Computed values

compound	symmetry	method	theoretical minimum direct band gap (G0W0+SOC) [eV]	lowest direct bandgap relative to the fundamental bandgap (one-shot GW with spin-orbit interaction) [eV]
YHfF7	P21, No. 4	G0W0 from r²SCAN (with r²SCAN's spin-orbit coupling added)	11.64	0.03
Y2Th4SnSe12	P-1, No. 2	G0W0 from r²SCAN (with r²SCAN's spin-orbit coupling added)	1.06	0.28